DFT results

Crystal & Symmetry & System & Method & Remark & Thermopower at 600 K for a doping level of 1e+18 cm⁻³ [μV K⁻¹] & Thermopower at 600 K for a doping level of 1e+19 cm⁻³ [μV K⁻¹] & Thermopower at 600 K for a doping level of 1e+20 cm⁻³ [μV K⁻¹] & Thermopower at 600 K for a doping level of 1e+21 cm⁻³ [μV K⁻¹] \\
\hline
monoclinic Ag$_{2}$In$_{2}$GeSe$_{6}$ & Cc & hole carriers & r2SCAN+SOC & The undoped crystal's own electrons and holes change the coefficient by 10 μV/K or more up to 10¹⁹ per cm³ at 900 K, and the second set's often at heavier doping and lower temperature too. Those values, of which some even have their sign reversed, hang on the gap, and on giving electrons and holes the same relaxation time. r2SCAN usually makes a gap too narrow. HSE06 gives these bands a gap of 1.34 eV & 648 & 454 & 266 & 123 \\